Simulation summary

At the PBEsol+DMFT at 600 K level, α-titanium tribromide (double counting: following, kelvin: 600) shows a spectral weight on magnetic ions normalised to the total at the poorer edge of the DMFT energy gap, assigned 0 if there is no gap or a broad band sets it of 86 %.

According to PBEsol+DMFT at 600 K with a fixed double counting, L12 CuNi₃ (double counting: fixed, kelvin: 600) has a spectral weight on magnetic ions normalised to the total at the poorer edge of the DMFT energy gap, assigned 0 if there is no gap or a broad band sets it of 0.0 %.